Computed values

Compound  Symmetry  Method  Result
CoNi3Si4  R3  LDA  cell volume (hexagonal axes) 254.9 Å³; number of formula units Z 3
trigonal TaHf$_2$C$_2$Si  P3m1, no. 156  PBEsol  cell volume 163.5 Å³; number of atoms in the cell 12